Calculated properties

cadmium telluride (CdTe) (I4/mmm) by SCAN+rVV10 -> unit cell volume (8 atoms) 253.7 Å³
K2LiLuBi2 (P-4m2) by r2SCAN+rVV10 -> volume of the unit cell 204.5 Å³, number of formula units Z 1, volume per atom 34.08 Å³
KIBr2 (P63/mmc) by DFT (PBEsol) -> unit cell volume (8 atoms) 384.4 Å³
SrRh2B2 (I4/mmm) by DFT (r2SCAN) -> unit cell volume 160.2 Å³, number of atoms in the cell 10
CaRh2Sn (Fm-3m) by DFT (PBE) -> unit-cell volume 286.7 Å³, number of formula units Z 4, volume per atom 17.92 Å³
Ba2UMnS5O (I4mm) by DFT (PBEsol) -> volume of the conventional unit cell 445.7 Å³, number of atoms in the cell 20
Ti4SiC2Sb (P-6m2) by SevenNet-l3i5 (machine-learned potential) -> cell volume (Z = 1) 112.2 Å³
Ti3Co5 (Im-3m) by SevenNet-l3i5 (machine-learned potential) -> conventional cell volume (16 atoms) 196.4 Å³, volume per atom 12.27 Å³